Computed values

Task: estimate the r²SCAN result for Sr3Co/a-ZrO2 (remark: a learned potential made the glass; this method failed a lab check: effective work function on HfO₂).
Answer: effective gate work function φ_m,eff 3.539 eV

Task: estimate the r²SCAN result for PtTa/a-SiO2 (remark: a learned potential made the glass).
Answer: effective gate work function φ_m,eff 4.292 eV, workfunction of the detached gate metal 4.378 eV and ideal work of separation with unrelaxed surfaces 1.322 J m-2

Q: What does r²SCAN give for Tc3Sc/a-Al2O3 (remark: a learned potential made the glass; this method failed a lab check: effective work function on HfO₂)?
A: The effective gate work function φ_m,eff is 3.84 eV.

Task: estimate the r²SCAN result for crystalline PtTa on amorphous HfSiO4 with 2 O/nm² between them (remark: a learned potential made the glass; this method failed its lab check).
Answer: effective gate work function φ_m,eff 4.564 eV

Q: What does r²SCAN give for crystalline Ta3HfC4/a-Al2O3, with 7 interfacial O atoms per nm² (remark: a learned potential made the glass; this method failed its lab check)?
A: The effective gate work function φ_m,eff is 4.228 eV.

Q: What does r²SCAN give for crystalline Pt3Sc on amorphous Al2O3 (remark: a learned potential made the glass; this method failed its lab check)?
A: The effective gate work function φ_m,eff is 4.882 eV.

Q: What does r²SCAN give for Ta3W/a-SiO2 (remark: a learned potential made the glass)?
A: The effective gate work function φ_m,eff is 4.15 eV, the workfunction of the detached gate metal is 3.90 eV and the ideal work of separation with unrelaxed surfaces is 2.74 J m-2.

Q: What does r²SCAN give for AgNb on amorphous ZrO2 (remark: a learned potential made the glass; this method failed a lab check: effective work function on HfO₂)?
A: The effective gate work function φ_m,eff is 3.92 eV.